First-principles data

Within HSE06, Lu3TeS2 (space group P-3m1) is found to have a lowest optical phonon at the zone centre (negative if imaginary) of 75.49 cm⁻¹. Within r2SCAN, KAgB2O4 (space group Cm) is found to have a formation energy of -1.95 eV per atom.